Calculated properties

r²SCAN run on Cs2HSeI in P21/m (remark: without LO-TO splitting) finished: highest Γ-point phonon frequency = 2373 cm^-1
rVV10 run on C10H8N2S in P-1, at 4.5 GPa (remark: without LO-TO splitting) finished: highest Γ-point phonon frequency = 3192 cm^-1
EAM (force field) run on PtCu3Al4 in Im-3m (remark: without LO-TO splitting) finished: highest Γ-point phonon frequency = 322 cm^-1
r²SCAN run on AuCuGa2O4 in P-6m2, at 4 GPa (remark: without LO-TO splitting) finished: highest Γ-point phonon frequency = 764 cm^-1
r²SCAN run on Cr2AlC in R3m (remark: without LO-TO splitting) finished: highest Γ-point phonon frequency = 664 cm^-1
r²SCAN+D3(BJ) run on NbOClBr2 in C2, -1.6% uniaxial strain along [100] (remark: without LO-TO splitting) finished: highest Γ-point phonon frequency = 653 cm^-1
PET-OMAD-S (machine-learned potential) run on PtAg3 in Pm-3m (remark: without LO-TO splitting) finished: highest Γ-point phonon frequency = 188 cm^-1
PBEsol run on MgScRhSn in F-43m (remark: without LO-TO splitting) finished: highest Γ-point phonon frequency = 255 cm^-1